WC predicts that ScInGaN3 in P3m1 has a volume of the conventional unit cell (6 atoms) of 66.47 Å³.
GGA-PBEsol predicts that chalcopyrite BeSnP2 has a volume of the conventional unit cell of 312.3 Å³, a number of formula units Z of 4 and a volume per atom of 19.52 Å³.
r²SCAN gives the calcium copper bismuth antimonide Ca2Cu2BiSb in P-4m2, tetragonal a unit cell volume of 283.5 Å³, a number of formula units Z of 2 and a volume per atom of 23.63 Å³.
r²SCAN gives the Mn-Pt-Bi compound Mn7Pt24Bi in Pm-3m, cubic a unit cell volume of 489.6 Å³, a number of formula units Z of 1 and a volume per atom of 15.30 Å³.
r²SCAN gives In2Ga2N3As in R3m, rhombohedral a unit cell volume (hexagonal axes, Z = 3) of 385.8 Å³.
BLYP predicts that the Hf-Au compound HfAu2 in I4/mmm, tetragonal has a volume of the unit cell of 119.0 Å³, a number of formula units Z of 2 and a volume per atom of 19.83 Å³.
r²SCAN predicts that SrP3 in C2/m has a unit cell volume (Z = 4) of 361.9 Å³.
r²SCAN gives ordered Hf0.5Ti0.5VO4 in Pm, monoclinic a unit cell volume (12 atoms) of 203.6 Å³.
GFN1-xTB (tight binding) predicts that In4As3P in P-43m, cubic has a cell volume V of 221.2 Å³ and a number of formula units Z of 1.
GGA-PBEsol gives GaAlP2 in Cm a unit cell volume of 487.1 Å³ and a number of atoms in the cell of 24.
GGA-PBEsol gives CsRbInBiI6 in R3, rhombohedral a cell volume (hexagonal axes, 30 atoms) of 1408 Å³.
GGA-PBE predicts that the cesium nickel zirconium fluoride Cs2Ni3ZrF12 in R-3m, rhombohedral has a volume of the conventional unit cell (hexagonal axes) of 919.1 Å³ and a number of formula units Z of 3.
MACE-MPA-0 (machine-learned potential) gives y-YPS a volume of the unit cell (22 atoms) of 293.5 Å³ and a volume per atom of 13.34 Å³.
r²SCAN predicts that Al7P2Sb5 in R3m, rhombohedral has a conventional cell volume (hexagonal axes) of 1124 Å³ and a number of atoms in the cell of 42.
r²SCAN gives the tantalum cobalt boride Ta3CoB4 in Pnma, orthorhombic a conventional cell volume (Z = 4) of 334.7 Å³.
HSE predicts that Cu3IrIn8 in Pm-3m has a cell volume (12 atoms) of 255.8 Å³ and a volume per atom of 21.32 Å³.
PET-MAD-S 1.6 (machine-learned potential) predicts that the hafnium lead oxide HfPbO4 in I41md, tetragonal has a volume of the unit cell (24 atoms) of 318.3 Å³.
r2SCAN+rVV10 predicts that polonium in Pm-3m, cubic has a unit cell volume (1 atom) of 36.47 Å³.
r²SCAN predicts that U2RhHg2 in I4/mmm has a cell volume V (Z = 2) of 225.8 Å³.
GGA-PBEsol gives ScZnAlO4 in Cm a conventional cell volume (14 atoms) of 158.0 Å³ and a volume per atom of 11.29 Å³.
GGA-PBEsol predicts that the aluminum indium nitride AlInN2 in R-3m, rhombohedral has a unit-cell volume (hexagonal axes) of 250.2 Å³ and a number of formula units Z of 6.
BEEF-vdW predicts that the Au-In-Al-Sn compound Au2InAl2Sn in P-4m2, tetragonal has a cell volume (6 atoms) of 134.8 Å³.
r²SCAN predicts that the Y-Ru compound Y5Ru2 in C2/c, monoclinic has a volume of the unit cell (28 atoms) of 730.8 Å³.
r²SCAN gives CSi4 in R-3m a unit cell volume (hexagonal axes) of 479.4 Å³, a number of formula units Z of 6 and a volume per atom of 15.98 Å³.